Computed values

InCo$_2$Fe$_2$ [R$\bar{3}$m]
functional: PET-OMat-S (machine-learned potential)
remark: without LO-TO splitting
maximum zone-center phonon frequency (no LO-TO splitting): 248 cm^-1